NbSb2 (space group C2/m), holes by r²SCAN+SOC (remark: The undoped crystal's own electrons and holes change the coefficient by 10 μV/K or more up to 10²⁰ per cm³ at 300 K, up to 10²¹ at 600 K and up to 10²¹ at 900 K, and the second set's often at heavier doping and lower temperature too. Those values, of which some even have their sign reversed, hang on the overlap, and on giving electrons and holes the same relaxation time. HSE06 gives these bands no gap) → Seebeck coefficient at 300 K (doping 1e+18 per cm³) -4 μV/K, Seebeck coefficient at 300 K (doping 1e+19 per cm³) -3 μV/K, Seebeck coefficient at 300 K (doping 1e+20 per cm³) 6 μV/K, Seebeck coefficient at 300 K (doping 1e+21 per cm³) 30 μV/K
Ag2ZnScF7 (space group Imm2), holes by HSE06+SOC (remark: The holes are so heavy that they may hop rather than move in bands, which the calculation assumes) → Seebeck coefficient at 300 K (doping 1e+18 per cm³) 783 μV/K, Seebeck coefficient at 300 K (doping 1e+19 per cm³) 584 μV/K, Seebeck coefficient at 300 K (doping 1e+20 per cm³) 386 μV/K, Seebeck coefficient at 300 K (doping 1e+21 per cm³) 189 μV/K
Ag3Sn2Si3P6 (space group I-43m), electrons by HSE06+SOC → Seebeck coefficient at 300 K (doping 1e+18 per cm³) -480 μV/K, Seebeck coefficient at 300 K (doping 1e+19 per cm³) -286 μV/K, Seebeck coefficient at 300 K (doping 1e+20 per cm³) -119 μV/K, Seebeck coefficient at 300 K (doping 1e+21 per cm³) -43 μV/K
indium sulfide (In₄S₃) (space group Pnnm, no. 58), conduction-band electrons by HSE06+SOC → Seebeck coefficient at 300 K (doping 1e+18 per cm³) -323 μV/K, Seebeck coefficient at 300 K (doping 1e+19 per cm³) -140 μV/K, Seebeck coefficient at 300 K (doping 1e+20 per cm³) -60 μV/K
C₄H₁₂N₁₂Na₂O₆ (space group C2/m, no. 12), conduction-band electrons by HSE06+SOC (remark: The electrons are so heavy that they may hop rather than move in bands, which the calculation assumes) → Seebeck coefficient at 300 K (doping 1e+18 per cm³) -759 μV/K, Seebeck coefficient at 300 K (doping 1e+19 per cm³) -561 μV/K, Seebeck coefficient at 300 K (doping 1e+20 per cm³) -361 μV/K, Seebeck coefficient at 300 K (doping 1e+21 per cm³) -149 μV/K
InOCl (space group Pmmn, no. 59), conduction-band electrons by HSE06+SOC → Seebeck coefficient at 300 K (doping 1e+18 per cm³) -357 μV/K, Seebeck coefficient at 300 K (doping 1e+19 per cm³) -172 μV/K, Seebeck coefficient at 300 K (doping 1e+20 per cm³) -50 μV/K
Cu₂ZnSiSe₂S₂ (space group C2, no. 5), conduction-band electrons by r²SCAN+SOC → Seebeck coefficient at 300 K (doping 1e+18 per cm³) -282 μV/K, Seebeck coefficient at 300 K (doping 1e+19 per cm³) -114 μV/K, Seebeck coefficient at 300 K (doping 1e+20 per cm³) -43 μV/K
potassium gold tin sulfide (K₂Au₂SnS₄) (space group P-1, no. 2), conduction-band electrons by HSE06+SOC → Seebeck coefficient at 300 K (doping 1e+18 per cm³) -398 μV/K, Seebeck coefficient at 300 K (doping 1e+19 per cm³) -209 μV/K, Seebeck coefficient at 300 K (doping 1e+20 per cm³) -67 μV/K, Seebeck coefficient at 300 K (doping 1e+21 per cm³) -38 μV/K